Simulation summary

Compound & Space group & Theory & Result \\
\hline
TaNiIrZn & I-4m2 & r²SCAN & field gradient's asymmetry (Ta) 0.00; field gradient Vzz (Ni) -5.04 ×10²¹ V/m²; field gradient's asymmetry (Ni) 0.00 \\
Zr2CP & R-3m & r²SCAN & field gradient's asymmetry (P) 0.00 \\
CaLaCuSi3 & Fmmm & r²SCAN & field gradient's asymmetry (Cu) 0.11; quadrupole coupling size (Cu) 23.1 MHz; highest NQR line (Cu) 11.6 MHz \\
TiNbMn2 & P4/mmm & r²SCAN & field gradient's asymmetry (Mn) 0.43; quadrupole coupling size (Mn) 3.50 MHz; highest NQR line (Mn) 1.02 MHz \\
HfMnPt2 & P4/mmm & r²SCAN & field gradient's asymmetry (Hf) 0.00; field gradient Vzz (Mn) 1.25 ×10²¹ V/m²; field gradient's asymmetry (Mn) 0.00 \\
Y2BiSb & R-3m & r²SCAN+rVV10 & field gradient's asymmetry (Sb) 0.00; quadrupole coupling size (Sb) 5.10 MHz; highest NQR line (Sb) 1.53 MHz \\
Hf3CoIrCuAl3 & P-6 & r²SCAN & field gradient's asymmetry (Hf) 0.08; field gradient Vzz (Co) 8.72 ×10²¹ V/m²; field gradient's asymmetry (Co) 0.00 \\